DFT results

## Nb3Mo4 in R-3
r²SCAN results
resistivity × MFP, worst axis: 7.47 ×10⁻¹⁶ Ω m²